Q: What does HSE06+D3 give for trigonal Sc2H2IBr3 (No. 156)?
A: The computed lowest direct bandgap is 3.174 eV.

Q: What does HSEsol give for ZrFeRhGa (F-43m) (+1.5% biaxial strain in the (001) plane) (remark: doubtful)?
A: The computed lowest direct bandgap is 0.645 eV.

Task: estimate the HISS result for tetragonal magnesium indium selenide (No. 111).
Answer: computed lowest direct bandgap 2.397 eV

Q: What does revTPSS give for CNAS (Ca3Al3Si2NbO14)?
A: The computed lowest direct bandgap is 4.051 eV.

Task: estimate the DFT-r2SCAN result for rhombohedral ScKSe2 (No. 160).
Answer: computed lowest direct bandgap 2.143 eV

Task: estimate the DFT-HSE06 result for monoclinic Li2CaCd2Te4 (No. 12).
Answer: computed lowest direct bandgap 2.287 eV and hole conductivity effective mass (directional harmonic mean) 0.439 mₑ

Q: What does GW (G0W0 from HSE06) give for rhombohedral In2Al3N5 (No. 160) (pressure: 5 GPa)?
A: The computed lowest direct bandgap is 2.583 eV.

Q: What does GW (G0W0 from r²SCAN) give for monoclinic Cd4GeSiO8 (No. 10) (cell parameters taken from Cd4SnSiO8)?
A: The computed lowest direct bandgap is 1.712 eV.

Q: What does rSCAN give for rhombohedral KIrSe2 (No. 166)?
A: The computed lowest direct bandgap is 1.389 eV.

Q: What does CAM-B3LYP give for tetragonal CdMgSSe (No. 115)?
A: The computed lowest direct bandgap is 5.391 eV.

Task: estimate the DFT-PBEsol result for rhombohedral In4Ga2AlP7 (No. 160) (+1% uniaxial deformation along [1-100]).
Answer: computed lowest direct bandgap 0.657 eV

Q: What does DFT-HSE06 give for PNS (P32)?
A: The computed lowest direct bandgap is 3.811 eV.

Task: estimate the HSE12s result for trigonal InGa5Sb6 (No. 156) ((10-10)-plane biaxial strain: -3%, cell clamped out of plane).
Answer: computed lowest direct bandgap 0.303 eV, strain energy 23.86 meV per atom and ⟨σ∥⟩ (tension positive) -4.576 GPa

Task: estimate the DFT-HSE06 result for cubic NaBaHgBi (No. 216) ((111) biaxial strain, ε = +1%).
Answer: computed lowest direct bandgap 1.047 eV, strain energy 0.613 meV per atom and ⟨σ∥⟩ (tension positive) 0.375 GPa

Q: What does DFT-HSE06 give for Cu3TaSe2Te2 (Cmm2)?
A: The computed lowest direct bandgap is 2.451 eV.

Task: estimate the DD-RSH-CAM result for monoclinic C6H4S4 (No. 14).
Answer: computed lowest direct bandgap 3.146 eV